First-principles data

Pt2Cu2Al (R-3m) / HISS / cell volume (hexagonal axes, Z = 3): 207.0 Å³
ZrCl₄ (P2/c, monoclinic) / PBE+D3(BJ) (remark: doubtful) / cell volume: 275.5 Å³ / number of formula units Z: 2
α-FeSi₂ / HSE06 hybrid DFT / cell volume: 36.00 Å³ / number of atoms in the cell: 3 / volume per atom: 12.00 Å³
Sb₂IBrF₄ (Pm, monoclinic) / r2SCAN+rVV10 / cell volume: 190.2 Å³ / number of formula units Z: 1 / volume per atom: 23.77 Å³
BiUTe (P4/nmm, tetragonal) / DFT (PBEsol) / cell volume: 168.8 Å³ / number of formula units Z: 2
AuLa (Cmcm, orthorhombic) / DFT (PBEsol) / cell volume: 212.9 Å³ / number of formula units Z: 4
Al₄NiRh₂ (R3̄m, rhombohedral) / DFT (PBEsol) / cell volume (hexagonal axes, 21 atoms): 295.8 Å³
Bi₂W₄Ti₂Na (I4/mmm, tetragonal) / r2SCAN meta-GGA / cell volume: 352.6 Å³ / number of formula units Z: 2
KLi₂O₃H₃ (P2₁/m, monoclinic) / r2SCAN+rVV10 / cell volume: 165.4 Å³ / number of formula units Z: 2
B35 FeGe / DFT-LDA / cell volume: 80.84 Å³ / number of formula units Z: 3
CaAg6Al6 (Immm) / r2SCAN meta-GGA / cell volume: 456.3 Å³ / number of formula units Z: 2 / volume per atom: 17.55 Å³
MnNi₂S₃ (P6₃/mmc, hexagonal) / r2SCAN+rVV10 / cell volume: 176.8 Å³ / number of atoms in the cell: 12
ordered Hf₀.₂₅Zr₀.₇₅Au₂ (Immm, orthorhombic) / r2SCAN meta-GGA / cell volume (24 atoms): 447.5 Å³ / volume per atom: 18.64 Å³
RhLiNa₂H₆ (P3̄m1, trigonal) / r2SCAN meta-GGA / cell volume: 115.2 Å³ / number of atoms in the cell: 10
TiO2 (C2/m) / r2SCAN meta-GGA / cell volume (36 atoms): 450.4 Å³
GaCl₂F (C2/m, monoclinic) / r2SCAN+rVV10 / cell volume (Z = 4): 330.1 Å³
Cs5Re3S7 (Cm) / r2SCAN+rVV10 / cell volume: 1828 Å³ / number of formula units Z: 4 / volume per atom: 30.47 Å³
Dy3Mg13 (Pm-3m) / DFT (PBEsol) / cell volume: 376.6 Å³ / number of atoms in the cell: 16 / volume per atom: 23.54 Å³
Sn₅SbTe₄ (I4/mmm, tetragonal) / r2SCAN meta-GGA / cell volume (20 atoms): 630.4 Å³
gillespite (FeBaSi₄O₁₀) / r2SCAN+U / cell volume: 922.9 Å³ / number of atoms in the cell: 64
Mo₂Ti₂CN (Imm2, orthorhombic) / SevenNet-0 (machine-learned potential) / cell volume (Z = 2): 152.1 Å³
CsAlSe2 (C2/c) / r2SCAN meta-GGA / cell volume: 557.0 Å³ / number of atoms in the cell: 16
Bi₃CsSe₅ (Pnma, orthorhombic) / DFT (PBEsol) / cell volume (36 atoms): 1156 Å³
InHg₇S₆Cl₅ (P1̄, triclinic) / HSE06+D3 / cell volume (Z = 2): 936.7 Å³ / volume per atom: 24.65 Å³
Ga₃LuSiGe₃O₁₄ (C2/m, monoclinic) / DFT (PBEsol) / cell volume: 429.4 Å³ / number of atoms in the cell: 44 / volume per atom: 9.759 Å³
MgCdB2O5 (P1) / r2SCAN meta-GGA / cell volume: 91.71 Å³ / number of atoms in the cell: 9
In₂S₃ (C2/m, monoclinic) / PET-OMat-S+D3(BJ) (machine-learned potential) / cell volume (20 atoms): 455.0 Å³
CsHgGaTe3 (C2/c) / r2SCAN meta-GGA / cell volume: 3739 Å³ / number of atoms in the cell: 96
ScSbTe3 (R3m) / r2SCAN+rVV10 / cell volume (hexagonal axes, 15 atoms): 469.1 Å³
La6In8ICl (I4/m) / MACE-MPA-0 (machine-learned potential) / cell volume (32 atoms): 940.3 Å³ / volume per atom: 29.38 Å³
B2 AuTi (Pm3̄m, cubic) / DFT (PBE) / cell volume: 35.12 Å³ / number of formula units Z: 1
InAg₃ (P3̄m1, trigonal) / r2SCAN meta-GGA / cell volume (Z = 1): 75.55 Å³